1. tetragonal AlMn3V2 in #123: DFT-PBEsol unit cell volume 70.34 Å³, number of atoms in the cell 6
2. AlB2-type NbB2 in #191: DFT-PBE unit cell volume (Z = 1) 27.80 Å³
3. trigonal Sn2Ir2Zn in #164: DFT-HSE06 unit cell volume 89.97 Å³, number of formula units Z 1
4. clinopyroxene CrNaGe2O6: r²SCAN+rVV10 unit cell volume (Z = 4) 449.6 Å³, volume per atom 11.24 Å³
5. kappa-phase W4Hf9S: DFT-PBEsol unit cell volume 541.8 Å³, number of formula units Z 2
6. tetragonal SnCu2Ni2 in #107: MACE-MPA-0 (machine-learned potential) cell volume (10 atoms) 134.1 Å³
7. monoclinic CoTa5 in #10: SevenNet-l3i5 (machine-learned potential) volume of the unit cell (Z = 1) 102.6 Å³, volume per atom 17.10 Å³
8. triclinic C18H24N4O8S2 in #2: r²SCAN+rVV10 unit cell volume (56 atoms) 521.9 Å³